Computed values

1. triclinic C8H6Cl4 (P-1, triclinic): rVV10 conventional cell volume (Z = 1) 234.1 Å³, volume per atom 13.01 Å³
2. Ag2In2SO3 (Pm): DFT (PBEsol) cell volume V (Z = 1) 124.7 Å³, volume per atom 15.59 Å³